Within r2SCAN+U, tetragonal KCrF$_{3}$ (potassium chromium trifluoride) [#123] is found to have an electron effective mass in the ab plane of 1.5 m_0.
Within r2SCAN, triclinic Ca$_{11}$F$_{12}$O$_{12}$Pb [#1] is found to have a crystal density of 3.68 g cm⁻³, an energy above the convex hull of competing phases of 69 meV/atom and an E$_{coh}$ of 5.01 eV atom⁻¹.
trigonal Bi$_{2}$Br$_{9}$Cs$_{2}$K [#164] was studied in r2SCAN+rVV10, where its 6p-projected electron count per Bi site in the occupied bands equals 2.1, its 4p-projected electron count per Br site in the occupied bands equals 5.5 and its bromine 4p band centre (filled states only, valence band top at zero) equals -1.60 eV.
Within HSE06, the (110) tetragonal ordered CdTe$_{0.25}$Se$_{0.5}$S$_{0.25}$ surface [#121] (terminated by Cd$_{2}$TeS over Cd, from the bulk band edges) is found to have an E$_{vac}$ − E$_{VBM}$ of 6.16 eV.
Within r2SCAN, Ba2NiRuGa6 [R-3m] is found to have a free-carrier plasma frequency of 2.03 eV, a Fermi velocity v$_{F}$ (rms) of 3.55 ×10⁵ m/s, a ρλ of 44.0 ×10⁻¹⁶ Ω m², a smallest intraband plasma frequency of 1.72 eV, a Drude plasma energy (maximum over directions) of 2.17 eV and a product of bulk resistivity and mean free path (ρ$_{0λ}$) along the optimal axis of 37.9 ×10⁻¹⁶ Ω m².
monoclinic Al$_{5}$GaTe$_{9}$ [#8] was studied in r2SCAN, where its magnetization M equals 0.00 Bohr magnetons per atom.
Within r2SCAN shifted to the HSE06 gap, monoclinic FrO$_{8}$P$_{2}$Ta [#12] is found to have a refractive index n (λ → ∞) of 1.67, a high-frequency relative permittivity of 2.80, an index of refraction at 589 nm of 1.70, a birefringence in the long-wavelength limit of 0.018, an optical birefringence at 589 nm of 0.020 and an Abbe number (ν$_{d}$) of 38.
tetragonal Ge$_{3}$NbTa$_{4}$ [#140] was studied in r2SCAN, where its average vacancy-set energy equals 1.71 eV.
Within r2SCAN, triclinic O$_{12}$Ru$_{3}$Tl$_{2}$U [#1] is found to have an E$_{hull}$ of 69 meV/atom, an E$_{coh}$ of 4.96 eV atom⁻¹, a crystal density of 6.77 g cm⁻³ and a formation energy with SOC of -1.483 eV atom⁻¹.
Within r2SCAN, monoclinic N$_{4}$NbSc$_{2}$Zr [#10] is found to have an interband contribution to ε$_{2}$ at 0.5 eV of 13, an interband contribution to ε$_{2}$ at 0.75 eV of 18, an interband contribution to ε$_{2}$ at 1 eV of 12, an interband contribution to ε$_{2}$ at 1.25 eV of 11, an interband contribution to ε$_{2}$ at 1.5 eV of 16 and an interband contribution to ε$_{2}$ at 2 eV of 4.5.
Within r2SCAN+U, tetragonal Mo$_{2}$O$_{7}$Zn [#113] (spin-paired calculation) is found to have a crystal density of 3.93 g cm⁻³.
Pt5AgAs [P4/mmm] was studied in r2SCAN, where its unscreened free-electron (Drude) plasma energy equals 5.58 eV, its lowest-energy plasmon equals 22.47 eV, its plasmonic quality factor −ε$_{1}$/ε$_{2}$ at 633 nm equals 0.63, its total solar absorptance of an opaque surface equals 32 %, its VLT (10 nm film) equals 21 % and its hyperbolic bandwidth equals 0.00 eV.
orthorhombic CaMgPb [#62] was studied in r2SCAN, where its V$_{zz}$(Ca) equals 0.82 ×10²¹ V/m², its electric field gradient asymmetry η at the calcium nucleus equals 0.25, its absolute value of eQV_zz/h at the calcium nucleus equals 0.813 MHz, its highest Ca NQR frequency equals 0.173 MHz, its V$_{zz}$(Mg) equals 0.42 ×10²¹ V/m² and its electric field gradient asymmetry η at the magnesium nucleus equals 0.58.
Within r2SCAN, monoclinic Ag$_{3}$GaSe$_{4}$Sr [#12] is found to have an average volume per atom of 23.7 Å3/atom.
Within r2SCAN+rVV10, tetragonal Ag$_{4}$HfTe$_{4}$ [#121] is found to have a single-axis rms displacement u$_{rms}$ (Ag, 298 K) of 0.172 angstrom, a single-axis rms displacement u$_{rms}$ (Hf, 298 K) of 0.102 angstrom and a single-axis rms displacement u$_{rms}$ (Te, 298 K) of 0.144 angstrom.
A neutral missing strontium atom in orthorhombic BClN$_{2}$Sr$_{2}$ [#62] (Sr-rich growth conditions, 4c site at fractional coordinates (0.17, 0.25, 0.56)) was studied in r2SCAN, where its formation enthalpy equals 6.78 eV.